First-principles data

Ti3N (space group R-3c), (10-10) surface, ending in Ti3N over Ti3N; r2SCAN; work function Φ 3.2 eV
(111)-oriented rocksalt SeSn surface, half a plane of Sn termination above Se; r2SCAN+rVV10; work function Φ 3.9 eV [measured: SeSn (Pnma): work function 3.9 eV]
(110)-oriented AuGa₂ surface (space group Fm3̄m, cubic), AuGa₂ termination above AuGa₂; r2SCAN; work function Φ 4.6 eV
(001)-oriented Ag₂Au₃Zn₂ surface (space group C2/m, monoclinic), 6.3 Å film; HISS (remark: doubtful); work function Φ 4.7 eV
(110)-oriented B2 IrY surface (space group Pm3̄m, cubic), IrY termination above IrY; r2SCAN; work function Φ 3.7 eV
(112̄0)-oriented CuIrMg₃PdY₃ surface (space group P6̄, hexagonal), 2 Mg termination above IrPdCu; r2SCAN; work function Φ 3.4 eV
La2Co3NiP4 (space group P-4m2), (101) surface, ending in 1.5 La (out of 2 La) over CoP; r2SCAN; work function Φ 2.3 eV
(001)-oriented Ge₂Rh₂Yb surface (space group I4/mmm, tetragonal), Yb termination above Ge; r2SCAN; work function Φ 2.6 eV
VNiGe (space group Pnma), (001) surface, ending in V over Ge; r2SCAN; work function Φ 4.1 eV
(100)-oriented Cu₃Y₅ surface (space group P4/mmm, tetragonal), Y₃Cu termination above Y₂Cu₂; r2SCAN; work function Φ 3.4 eV
(010)-oriented IrPdSi₂ surface (space group Pmc2₁, orthorhombic), 6.1 Å film; r2SCAN+SOC; work function Φ 4.3 eV
(210)-oriented CdFe₂ surface (space group Fd3̄m, cubic); r2SCAN; work function Φ 4.0 eV
HoRh2Si2 (space group I4/mmm), (101) surface, ending in Rh over Si; r2SCAN; work function Φ 4.8 eV
(100)-oriented LaMg₂Pt₂ surface (space group I4/mmm, tetragonal), 4.1 Å film; HSE06; work function Φ 3.4 eV
S₅Se₅Sn₄Ti, Bi replacing S (site 1 of 5) in a sheet, 1 in 10; r2SCAN (remark: doubtful); work function Φ 5.0 eV
Ba2SnBi2 (space group P4/mbm), (100) surface, 12.6 Å film; r2SCAN (remark: doubtful); work function Φ 2.8 eV
(101̄1)-oriented MoN₃Ta₂ surface (space group P6̄2m, hexagonal), 9.7 Å film; HSEsol; work function Φ 4.1 eV
(111)-oriented Ga₂Ru surface (space group Fm3̄m, cubic); r2SCAN+rVV10; work function Φ 4.7 eV
CaNiSn3 (space group Cmmm), (021) surface, no spin; r2SCAN; work function Φ 3.8 eV
Mg5HfAu6 (space group C2/m), (100) surface, 7.0 Å film; HSE06; work function Φ 4.0 eV
Sc2Mg2PdPt2Zn (space group P-4m2), (100) surface, ending in ScMgPdPt over ScMgPtZn; r2SCAN; work function Φ 3.9 eV
Ag2Al3 (space group R-3m), (0001) surface, 10.8 Å film; PBEsol; work function Φ 4.4 eV
(112̄0)-oriented AsPSc₂ surface (space group R3̄m, rhombohedral), 9.4 Å film; HISS; work function Φ 4.3 eV
(001)-oriented Br₄SbSc₄Te surface (space group P2/m, monoclinic); r2SCAN; work function Φ 3.7 eV